Simulation summary

According to r²SCAN+rVV10, the Mössbauer hyperfine parameters of 193Ir in Pt₂IrSe₆ in C2/m has an isomer shift (IS) at the Ir site relative to Ir metal of -0.44 mm/s.

At the r2SCAN level, the 193Ir Mössbauer spectrum of Sc3Rh2Ir in P-3m1 shows an isomer shift (IS) at the Ir site relative to Ir metal of 1.48 mm/s.

According to r2SCAN, the Mössbauer hyperfine parameters of 193Ir in Ti₂Ta₈Ir in C2/m has an isomer shift (IS) at the Ir site relative to Ir metal of 1.38 mm/s.

According to r2SCAN, the Mössbauer hyperfine parameters of 193Ir in Ca₂Ir₂Pt in Immm has an isomer shift (IS) at the Ir site relative to Ir metal of 2.01 mm/s.

At the r²SCAN+rVV10 level, the Mössbauer hyperfine parameters of 193Ir in RbCuIrBr₆ in C2 shows an isomer shift (IS) at the Ir site relative to Ir metal of -1.80 mm/s.

At the r2SCAN level, the Mössbauer hyperfine parameters of 193Ir in TaRhIrCu in F-43m shows an isomer shift (IS) at the Ir site relative to Ir metal of 0.49 mm/s and an iridium quadrupole splitting Δ of 0.00 mm/s.

At the r2SCAN level, the Mössbauer hyperfine parameters of 193Ir in Hf₂Ir in I4/mcm shows an isomer shift (IS) at the Ir site relative to Ir metal of 2.26 mm/s.

According to r2SCAN, the Mössbauer hyperfine parameters of 193Ir in ScRhIr₆ in Fm-3m has an isomer shift (IS) at the Ir site relative to Ir metal of 0.41 mm/s.

According to r2SCAN, the Mössbauer hyperfine parameters of 193Ir in TaNi₂Ir in Amm2 has an isomer shift (IS) at the Ir site relative to Ir metal of 1.29 mm/s.

According to r2SCAN, the Mössbauer hyperfine parameters of 193Ir in Y₄Ir₂Ag in R-3m has an isomer shift (IS) at the Ir site relative to Ir metal of 2.20 mm/s.

At the r²SCAN+rVV10 level, the 193Ir Mössbauer spectrum of Th2IrBr2 in R-3m shows an isomer shift (IS) at the Ir site relative to Ir metal of 4.02 mm/s.

At the r2SCAN level, the Mössbauer hyperfine parameters of 193Ir in LaInIrO₆ in P-31c shows an isomer shift (IS) at the Ir site relative to Ir metal of 0.92 mm/s.

At the r2SCAN level, the Mössbauer hyperfine parameters of 193Ir in Mg₂IrSi₂ in C2/m shows an isomer shift (IS) at the Ir site relative to Ir metal of 0.49 mm/s.

According to r2SCAN, the Mössbauer hyperfine parameters of 193Ir in SrIr in Cmcm has an isomer shift (IS) at the Ir site relative to Ir metal of 2.62 mm/s.

At the r²SCAN+rVV10 level, the Mössbauer hyperfine parameters of 193Ir in Sr₂RhIr in Cm shows an isomer shift (IS) at the Ir site relative to Ir metal of 2.35 mm/s.

According to r2SCAN, the Mössbauer hyperfine parameters of 193Ir in Li₂IrF₆ in P4₂/mnm has an isomer shift (IS) at the Ir site relative to Ir metal of -1.62 mm/s.

At the r2SCAN level, the Mössbauer hyperfine parameters of 193Ir in DyIrGe₂ in Immm shows an isomer shift (IS) at the Ir site relative to Ir metal of 0.19 mm/s.

According to r2SCAN, the Mössbauer hyperfine parameters of 193Ir in YNi₂Ir₃ in P6/mmm has an isomer shift (IS) at the Ir site relative to Ir metal of 1.36 mm/s.

According to r²SCAN+rVV10, the Mössbauer hyperfine parameters of 193Ir in Ba₈IrAu₂ in C2/m has an isomer shift (IS) at the Ir site relative to Ir metal of 3.18 mm/s.

According to r2SCAN, the Mössbauer hyperfine parameters of 193Ir in Sr₃IrGa₃ in C2/m has an isomer shift (IS) at the Ir site relative to Ir metal of 0.89 mm/s.

According to r2SCAN, the 193Ir Mössbauer spectrum of CaLa2Ir2 in P4/mbm has an isomer shift (IS) at the Ir site relative to Ir metal of 2.56 mm/s.